First-principles data

Li3V2Sb4 (space group P63/mmc); DFT (PBEsol); unit cell volume: 342.2 Å³; number of atoms in the cell: 18
ThIn₄C₄ (space group #87); DFT (PBEsol); unit cell volume: 287.9 Å³; number of formula units Z: 2
K₃CaY₃Te₇ (space group #156); r2SCAN meta-GGA; conventional cell volume (Z = 1): 499.0 Å³; volume per atom: 35.64 Å³
GdPtHgCd (space group #216); PET-OMat-S (machine-learned potential); volume of the conventional unit cell: 350.7 Å³; number of formula units Z: 4
Zn₅Se₄S (space group #160); r2SCAN meta-GGA; unit cell volume (hexagonal axes): 662.4 Å³; number of formula units Z: 3
YScN₂ (space group #123); WC; conventional cell volume: 51.70 Å³; number of formula units Z: 1
MgLaSn2 (space group P4/mmm); optPBE-vdW; volume of the unit cell: 110.2 Å³; number of atoms in the cell: 4
Sc₂PdAuAg₂ (space group #38); r2SCAN meta-GGA; volume of the conventional unit cell (Z = 2): 216.3 Å³
PdPtAuCu₂ (space group #8); PET-OMat-S (machine-learned potential); volume of the conventional unit cell: 146.1 Å³; number of formula units Z: 2
AuIn (space group #12); DFT (PBEsol); unit-cell volume: 86.96 Å³; number of atoms in the cell: 4
LaCdInGaAl₄ (space group #99); PET-OMAD-S (machine-learned potential); volume of the unit cell (8 atoms): 172.6 Å³
Li₂AlRhO₄ (space group #12); r2SCAN meta-GGA; unit cell volume: 139.4 Å³; number of formula units Z: 2
RuNiGeSi (space group #4); DFT (PBEsol); unit cell volume (Z = 2): 101.0 Å³
Ca₃SiO₄Br₂ (space group #2); r2SCAN+rVV10; volume of the conventional unit cell: 355.4 Å³; number of formula units Z: 2
SrPdH (space group Cmcm); r2SCAN meta-GGA; unit cell volume (12 atoms): 218.4 Å³
BaSrPb₂O₆ (space group #121); AM05; volume of the unit cell: 308.3 Å³; number of formula units Z: 2